Computed values

Compound, Space group, Method, Ba 5d partial density of states at the Fermi level per eV per Ba atom, Ag 4d partial density of states at the Fermi level per eV per Ag atom, Au 5d partial density of states at the Fermi level per eV per Au atom, Al 3p partial density of states at the Fermi level per eV per Al atom
tetragonal Ba2Ag2Au4Al, "I4/mmm, no. 139", r2SCAN, 0.45, 0.035, 0.045, 0.44